Computed values

crystal & symmetry & method & result \\
\hline
MgTeO₄ & Pbcn & r²SCAN & conventional cell volume 273.4 Å³; number of formula units Z 4 \\
PtCuPO₂ & Cmc2₁ & GGA-PBEsol & conventional cell volume 263.9 Å³; number of formula units Z 4 \\
Zn₇Se₅Br₄ & I-4m2 & r2SCAN+rVV10 & conventional cell volume 791.0 Å³; number of formula units Z 2 \\
Ca₃Hg₂As₂P₂ & Cm & GGA-PBEsol & conventional cell volume (Z = 2) 401.1 Å³ \\
ScNbB₄ & Cmcm & r²SCAN & conventional cell volume (Z = 4) 227.0 Å³; volume per atom 9.460 Å³ \\
HfWTiN₃ & Imm2 & PET-OMat-S (machine-learned potential) & conventional cell volume (Z = 2) 127.3 Å³ \\
ordered PbZr₀.₅Ti₀.₅O₃ & Imm2 & MACE-MPA-0 (machine-learned potential) & conventional cell volume (20 atoms) 281.9 Å³; volume per atom 14.09 Å³ \\
LiCu₃AgZn₄ & Imm2 & SevenNet-0 (machine-learned potential) & conventional cell volume 249.8 Å³; number of atoms in the cell 18 \\
Ti₃Nb₃SnSb & R3 & GGA-PBEsol & conventional cell volume (hexagonal axes) 422.9 Å³; number of atoms in the cell 24 \\
ordered WS₀.₅Se₁.₅ & P-3m1 & r2SCAN+D3(BJ) & conventional cell volume (12 atoms) 238.2 Å³ \\
La₂UTc₂ & C2/c & r2SCAN+rVV10 & conventional cell volume 490.2 Å³; number of formula units Z 4 \\
CuAu-type LiBi & - & GGA-PBEsol & conventional cell volume 45.97 Å³; number of atoms in the cell 2 \\
Ba4HgCdSn2 & R-3m & GGA-PBE & conventional cell volume (hexagonal axes) 916.8 Å³; number of atoms in the cell 24 \\
Ir2Bi2TeS & P21 & PET-OMAD-S (machine-learned potential) & conventional cell volume 256.4 Å³; number of formula units Z 2; volume per atom 21.36 Å³ \\
SrTiO₃ (strontium titanium trioxide) & R-3 & GGA-PBEsol & conventional cell volume (hexagonal axes, 30 atoms) 391.9 Å³ \\
Pb2SeTe & P-4m2 & GGA-PBE & conventional cell volume (4 atoms) 179.4 Å³; volume per atom 44.86 Å³ \\